Computed values

According to r2SCAN, Mn<sub>2</sub>NTe (No. 129) has a net magnetic moment of 1.89 μB/formula unit. At the r2SCAN level, RbCoRe<sub>2</sub>O<sub>8</sub> (No. 164) shows a net magnetic moment of 0.00 μB/formula unit. At the r2SCAN level, RbIrF<sub>7</sub> (No. 146) shows a net magnetic moment of 3.00 μB/formula unit. According to r2SCAN, TaCoIrZn (No. 216) has a net magnetic moment of 0.00 μB/formula unit. At the r2SCAN level, ScNbGe (No. 129) shows a net magnetic moment of 0.62 μB/formula unit. At the optB86b-vdW level, geikielite (MgTiO3) (R-3) shows a net magnetic moment of 0.00 μB/formula unit. According to r2SCAN, Nb<sub>3</sub>Co<sub>4</sub>Zn (No. 166) (remark: another spin order may be lower) has a net magnetic moment of 5.06 μB/formula unit. At the MS0 level, Ni<sub>2</sub>MnGa (No. 139) shows a net magnetic moment of 4.48 μB/formula unit.